Compound & Symmetry & Theory & Result \\
\hline
simmonsite Na$_{2}$LiAlF$_{6}$ & - & r²SCAN & quadrupole coupling size (Li) 0.016 MHz; highest NQR line (Li) 0.009 MHz; field gradient Vzz (Al) -0.081 ×10²¹ V/m²; field gradient's asymmetry (Al) 0.40; quadrupole coupling size (Al) 0.287 MHz; highest NQR line (Al) 0.084 MHz \\
RbSbCl$_{4}$ & P2$_{1}$/c & r2SCAN+rVV10 & quadrupole coupling size (Sb) 275 MHz; highest NQR line (Sb) 81.8 MHz \\
CaPd(BO3)2 & R-3 & r²SCAN & quadrupole coupling size (B) 2.67 MHz; highest NQR line (B) 1.34 MHz; field gradient Vzz (O) 10.6 ×10²¹ V/m²; field gradient's asymmetry (O) 0.72; quadrupole coupling size (O) 6.59 MHz; highest NQR line (O) 1.82 MHz \\
CaTiIrO$_{6}$ & P$\bar{3}$1c & r²SCAN & quadrupole coupling size (Ti) 7.65 MHz; highest NQR line (Ti) 1.64 MHz; field gradient Vzz (O) 6.61 ×10²¹ V/m²; quadrupole coupling size (O) 4.09 MHz; highest NQR line (O) 1.22 MHz \\
Ba$_{4}$ZnTiTa$_{2}$O$_{12}$ & I4$_{1}$/amd & r²SCAN & quadrupole coupling size (Zn) 9.98 MHz; highest NQR line (Zn) 2.99 MHz; field gradient Vzz (Ti) -2.62 ×10²¹ V/m²; field gradient's asymmetry (Ti) 0.00; quadrupole coupling size (Ti) 15.7 MHz; highest NQR line (Ti) 3.35 MHz \\
ordered Mg$_{0.5}$Zn$_{0.5}$Hf$_{2}$ & P4/mmm & r²SCAN & quadrupole coupling size (Zn) 2.72 MHz; highest NQR line (Zn) 0.815 MHz \\
AgSn$_{2}$Sb & R$\bar{3}$m & r2SCAN+rVV10 & quadrupole coupling size (Sb) 61.0 MHz; highest NQR line (Sb) 18.3 MHz \\
ScPd & Cmcm & r²SCAN & quadrupole coupling size (Pd) 122 MHz; highest NQR line (Pd) 34.6 MHz \\
CsCuCo$_{2}$Cl$_{8}$ & R$\bar{3}$ & r2SCAN+U+rVV10 & quadrupole coupling size (Cu) 2.19 MHz; highest NQR line (Cu) 1.09 MHz; field gradient Vzz (Co) 0.27 ×10²¹ V/m²; field gradient's asymmetry (Co) 0.00; quadrupole coupling size (Co) 2.77 MHz; highest NQR line (Co) 0.593 MHz \\
Sc2Ir5InB2 & P4/mbm & r²SCAN & quadrupole coupling size (In) 140 MHz; highest NQR line (In) 23.4 MHz; field gradient Vzz (B) 0.43 ×10²¹ V/m²; field gradient's asymmetry (B) 0.80; quadrupole coupling size (B) 0.423 MHz; highest NQR line (B) 0.233 MHz \\
Ba$_{2}$Au$_{4}$In$_{3}$Ge & P$\bar{4}$m2 & r²SCAN & quadrupole coupling size (Ge) 30.0 MHz; highest NQR line (Ge) 5.00 MHz \\
Cs$_{2}$InPuBr$_{6}$ & P2$_{1}$/c & r2SCAN+U & quadrupole coupling size (In) 14.9 MHz; highest NQR line (In) 2.48 MHz \\
ScIr$_{4}$B$_{4}$ & P4$_{2}$/nmc & r²SCAN & quadrupole coupling size (B) 0.545 MHz; highest NQR line (B) 0.297 MHz \\
La$_{2}$Zr$_{2}$O$_{5}$Se$_{2}$ & I4/mmm & r²SCAN & quadrupole coupling size (Zr) 19.7 MHz; highest NQR line (Zr) 5.91 MHz; field gradient Vzz (Se) 2.81 ×10²¹ V/m²; field gradient's asymmetry (Se) 0.00 \\
NaReH$_{2}$Cl$_{8}$ & P$\bar{1}$ & r2SCAN+rVV10 & quadrupole coupling size (Re) 897 MHz; highest NQR line (Re) 265 MHz; field gradient Vzz (H) 2.25 ×10²¹ V/m²; field gradient's asymmetry (H) 0.02; quadrupole coupling size (H) 0.155 MHz; highest NQR line (H) 0.117 MHz \\
Ca(AsF$_{6}$)(BF$_{4}$) & Pnma & r²SCAN & quadrupole coupling size (B) 0.061 MHz; highest NQR line (B) 0.032 MHz; field gradient Vzz (As) -4.22 ×10²¹ V/m²; field gradient's asymmetry (As) 0.02; quadrupole coupling size (As) 31.7 MHz; highest NQR line (As) 15.9 MHz \\